crystal & symmetry & case & functional & remark & result \\
\hline
InCrO3 & R-3 & (0001) surface, 9.4 Å film & r2SCAN+rVV10 & - & largest on-site spin moment 2.573 μB \\
Hf4ZnP & I422 & - & r2SCAN & - & size of the Zn NMR quadrupolar coupling C$_{Q}$ 23.7 MHz; highest-frequency Zn NQR line 7.11 MHz; main component V$_{zz}$ of the EFG tensor at P 2.56 ×10²¹ V/m²; EFG asymmetry (P) 0.00 \\
Pb4Sn2Se5Te & P3m1 & at 6 GPa & optB88-vdW & doubtful: the gap is so narrow that the bands may be crossed or inverted & calculated minimum direct band gap 0.075 eV \\
amorphous Si62H22B16 at 1.981 g/cm³ & - & - & r2SCAN+rVV10 & a learned potential made the glass; this method failed its lab check; its conductivities tend to be low & Allen-Feldman thermal conductivity at 100 K 0.348 W/m-K; Allen-Feldman thermal conductivity at 150 K 0.448 W/m-K; Allen-Feldman thermal conductivity at 200 K 0.505 W/m-K; Allen-Feldman thermal conductivity at 250 K 0.539 W/m-K; Allen-Feldman thermal conductivity at 400 K 0.584 W/m-K; Allen-Feldman thermal conductivity at 500 K 0.596 W/m-K \\
CuRhAsO6 & Cc & - & r2SCAN+U & - & volume per atom 10.3 Å^3/atom \\
monoclinic UNa$_{2}$GeTe$_{4}$ & P2/m & - & r2SCAN+rVV10 & - & net magnetization 0.25 Bohr magnetons per atom \\
NaMn2GaSe4 & Pmn21 & - & r2SCAN+rVV10 & - & largest local spin moment inside an integration sphere 4.25 μB; splitting between spin-up and spin-down bands averaged over the top 1 eV of filled states 0.022 eV; splitting between spin-up and spin-down bands averaged over the bottom 1 eV of empty states 0.016 eV; E(best non-AM order) − E(best AM order) 1.3 meV per magnetic atom \\
stannite ZnCu$_{2}$GeSe$_{4}$ & - & interchange of one Cu atom and one Zn atom, charge: 0 & r2SCAN & - & antisite pair formation energy (nearby sites) 0.11 eV \\
rhombohedral Hg$_{2}$CaTeO$_{6}$ & R$\bar{3}$ & - & r2SCAN shifted to the HSE06 gap & - & calculated E$_{onset}$ − E$_{g}$ 0.83 eV; lowest photon energy with direct absorption coefficient α$_{dir}$ ≥ 10 μm⁻¹ 3.55 eV; α$_{direct}$ at λ = 589 nm 0.00 per μm; limiting efficiency of a 0.5-micrometre-thick solar cell based on the direct absorption spectrum 3.1 % \\
monoclinic CrCo$_{3}$O$_{8}$ & C2/m & - & r2SCAN+U+rVV10 & - & closest Co–O contact distance 1.86 angstrom; closest Cr–O contact distance 1.89 angstrom \\
GaAlP2 & P-4m2 & - & B3LYP & - & high-frequency dielectric constant ε$_{∞}$ 8.07; minimum optical phonon frequency at q = 0 139 cm-1; maximum phonon frequency ω$_{max}$ at Γ (with NAC) 470 cm-1 \\
rhombohedral MoCo$_{3}$Nb$_{2}$ & R$\bar{3}$m & - & HSE06 & - & volume per atom 13.4 Å^3/atom \\